Simulation summary

1. LaAgW2O8 (C2/m): DFT (PBEsol) conventional cell volume 652.7 Å³, number of atoms in the cell 48
2. CuLa2CaSr (P4/mmm): DFT (PBEsol) unit cell volume 183.8 Å³, number of atoms in the cell 5
3. Y2C (P63/mmc): r2SCAN+SOC cell volume 139.7 Å³, number of atoms in the cell 6, volume per atom 23.28 Å³
4. ZrPt3S4Se4 (P2/m): rVV10 unit-cell volume 260.0 Å³, number of formula units Z 1
5. K3Cs3Te4Se2 (P-62m): r2SCAN+rVV10 unit cell volume 535.8 Å³, number of atoms in the cell 12
6. SnGeSi4 (P-3m1): MS1 volume of the conventional unit cell (12 atoms) 272.4 Å³
7. SnAlTi4C2 (P-6m2): DFT (PBEsol) volume of the unit cell (8 atoms) 112.7 Å³
8. Ga4PAsSb2 (Cm): PET-OMat-S (machine-learned potential) unit-cell volume 418.1 Å³, number of formula units Z 2